We ran r2SCAN+rVV10 on CsHg4Cl5 [I4mm] and found that its cell volume V (Z = 2) is 620.2 Å³.
We ran r2SCAN on Cs2Rb2RhO4 [No. 8] and found that its cell volume V (18 atoms) is 415.2 Å³.
We ran HSE06 on Ta4NiIr7 [No. 12] and found that its cell volume V (24 atoms) is 356.6 Å³.
We ran r2SCAN on Sr2CuCrO3S [No. 129] and found that its cell volume V is 234.3 Å³ and its number of atoms in the cell is 16.
When LaInS2 [R-3m] is calculated with r2SCAN+rVV10, the cell volume V (hexagonal axes, Z = 3) is 342.1 Å³.
We ran rev-vdW-DF2 on WReS2Se2 [No. 187] and found that its cell volume V (Z = 1) is 113.0 Å³.
When Li2AgAu5 [No. 21] is calculated with MACE-MPA-0 (machine-learned potential), the cell volume V is 273.7 Å³ and the number of formula units Z is 2.
We ran PBE+U on AgCu2CrO4 [No. 15] and found that its cell volume V is 413.8 Å³, its number of formula units Z is 4 and its volume per atom is 12.93 Å³.
When In3ScAl2Sb6 [Pmm2] is calculated with r2SCAN, the cell volume V (Z = 1) is 399.6 Å³.
We ran r2SCAN on double perovskite LiBa2O6I and found that its cell volume V (40 atoms) is 551.1 Å³ and its volume per atom is 13.78 Å³.
When ε-FeSi is calculated with r2SCAN, the cell volume V is 85.45 Å³ and the number of formula units Z is 4.
When MgB [R-3m] is calculated with r2SCAN-L, the cell volume V (hexagonal axes, Z = 6) is 148.8 Å³.
When MgSc3Ru2 [P4/mmm] is calculated with PBEsol, the cell volume V (6 atoms) is 110.6 Å³ and the volume per atom is 18.43 Å³.
We ran r2SCAN on NaZn4Sb3 [No. 194] and found that its cell volume V is 396.8 Å³ and its number of atoms in the cell is 16.
We ran r2SCAN on NbGeSiO6 [No. 3] and found that its cell volume V is 154.0 Å³ and its number of atoms in the cell is 9.
We ran SevenNet-l3i5+D3(BJ) (machine-learned potential) on La2AlLuO6 [No. 6] and found that its cell volume V is 146.0 Å³ and its number of formula units Z is 1.
When LaZnPO [No. 166] is calculated with LDA, the cell volume V (hexagonal axes, Z = 6) is 420.6 Å³ and the volume per atom is 17.52 Å³.
We ran MACE-MPA-0 (machine-learned potential) on Sr2Zr2TeSe5 [Amm2] and found that its cell volume V is 610.4 Å³ and its number of atoms in the cell is 20.
We ran LDA on PbSe2 [No. 140] and found that its cell volume V (Z = 4) is 305.8 Å³.
We ran r2SCAN on Sr4PtN [No. 15] and found that its cell volume V is 725.0 Å³ and its number of formula units Z is 4.
When rhombohedral Bi2Se3 is calculated with PET-OMat (a learned potential that was trained on PBE), at its own relaxed structure and not DFT's, the cell volume V (hexagonal axes, 15 atoms) is 479.1 Å³.
We ran PBE+D3(BJ) on WMoS4 [Pm] and found that its cell volume V is 103.7 Å³ and its number of atoms in the cell is 6.
When HfTi5Si6 [No. 47] is calculated with PET-MAD-S 1.6 (machine-learned potential), the cell volume V (Z = 1) is 179.8 Å³.
We ran r2SCAN+rVV10 on Zr3O [No. 155] and found that its cell volume V (hexagonal axes, 48 atoms) is 855.8 Å³.
When Zr2Zn2GaSn [No. 187] is calculated with r2SCAN, the cell volume V (6 atoms) is 110.2 Å³ and the volume per atom is 18.37 Å³.
We ran r2SCAN on ZnTiN2 [No. 156] and found that its cell volume V is 42.32 Å³, its number of atoms in the cell is 4 and its volume per atom is 10.58 Å³.
We ran HSE06 on Pt5Co2Sn [No. 139] and found that its cell volume V is 242.6 Å³, its number of atoms in the cell is 16 and its volume per atom is 15.16 Å³.
When Fe3Co3Ni [No. 42] is calculated with r2SCAN, the cell volume V (28 atoms) is 314.6 Å³ and the volume per atom is 11.24 Å³.
We ran r2SCAN on IrBi2 [No. 14] and found that its cell volume V is 306.7 Å³, its number of formula units Z is 4 and its volume per atom is 25.56 Å³.
We ran r2SCAN on HfAlC [No. 129] and found that its cell volume V is 1069 Å³ and its number of formula units Z is 26.
When MgAu2Al [No. 194] is calculated with MACE-MPA-0 (machine-learned potential), the cell volume V (8 atoms) is 145.9 Å³.
We ran vdW-DF-C09 on Al2Zr2O7 [No. 12] and found that its cell volume V is 268.3 Å³ and its number of atoms in the cell is 22.